Computed values

Task: estimate the r²SCAN result for LaCoSi3 in I4mm.
Answer: net moment 0.00 μB per atom